Simulation summary

[HSE] Lu3TaO4N2 (space group P1): conventional cell volume = 271.4 Å³, number of formula units Z = 2
[r²SCAN] Co2NbSn (space group I4/mmm, tetragonal): conventional cell volume (Z = 2) = 115.6 Å³
[PET-OMAD-S (machine-learned potential)] MgS (space group P63mc, hexagonal): conventional cell volume = 901.6 Å³, number of formula units Z = 20
[r²SCAN] RuSi (space group Pnma, orthorhombic): conventional cell volume = 107.4 Å³, number of atoms in the cell = 8, volume per atom = 13.43 Å³
[WC] NaSnAs (space group P3m1, trigonal): conventional cell volume = 81.58 Å³, number of formula units Z = 1, volume per atom = 27.19 Å³
[PET-OMAD-S+D3(BJ) (machine-learned potential)] Li4HCl2Br (space group P2/m, monoclinic): conventional cell volume (Z = 1) = 121.4 Å³
[optB88-vdW] Sn5Si3 (space group Cm, monoclinic): conventional cell volume = 485.7 Å³, number of formula units Z = 2
[r²SCAN] KYZrO4 (space group Pmc21, orthorhombic): conventional cell volume (Z = 4) = 399.8 Å³
[GGA-PBEsol] V5RhSi2 (space group P-4m2): conventional cell volume (Z = 1) = 100.4 Å³
[DFT-LDA] NbTi5C3N3 (space group P4mm): conventional cell volume = 115.6 Å³, number of formula units Z = 1
[r²SCAN] Ta2Re (space group P-3m1, trigonal): conventional cell volume (Z = 1) = 50.01 Å³, volume per atom = 16.67 Å³
[MACE-MPA-0 (machine-learned potential)] BaSn2O3 (space group C2/c, monoclinic): conventional cell volume = 531.0 Å³, number of atoms in the cell = 24
[r²SCAN] PdAuSn8 (space group C222): conventional cell volume = 495.7 Å³, number of atoms in the cell = 20
[rev-vdW-DF2] Al4P3Sb (space group R3m, rhombohedral): conventional cell volume (hexagonal axes) = 549.2 Å³, number of formula units Z = 3
[r²SCAN] TaVO4 (space group I41md, tetragonal): conventional cell volume = 265.0 Å³, number of atoms in the cell = 24
[GGA-PBEsol] C54 TiSi2 (space group Fddd, orthorhombic): conventional cell volume = 332.3 Å³, number of atoms in the cell = 24
[r²SCAN+rVV10] Bi2HfO4S (space group P21/c, monoclinic): conventional cell volume = 485.4 Å³, number of formula units Z = 4
[r²SCAN0] Ca7GeTe8F48 (space group R3m): conventional cell volume (hexagonal axes) = 3681 Å³, number of formula units Z = 3
[r²SCAN] CuBe3Al2 (space group P63/mmc, hexagonal): conventional cell volume = 130.1 Å³, number of atoms in the cell = 12, volume per atom = 10.84 Å³
[rev-vdW-DF2] WReS2Se2 (space group P-6m2, hexagonal): conventional cell volume (6 atoms) = 116.8 Å³
[r²SCANh] LaIr3 (space group R-3m, rhombohedral): conventional cell volume (hexagonal axes, Z = 9) = 662.4 Å³
[PET-OMAD-S (machine-learned potential)] MgAl2Se4 (space group I-42m, tetragonal): conventional cell volume = 344.8 Å³, number of formula units Z = 2
[PET-OMAD-S+D3(BJ) (machine-learned potential)] 2H-WSe2: conventional cell volume = 113.0 Å³, number of formula units Z = 2
[GGA-PBE] In3PAsSb (space group P3m1, trigonal): conventional cell volume = 184.4 Å³, number of formula units Z = 1